DFT results

| crystal | functional | Sommerfeld constant [mJ/(mol K²)] |
|---|---|---|
| CdI2-type vanadium ditelluride (VTe2) | PBEsol+DMFT | 18.690 |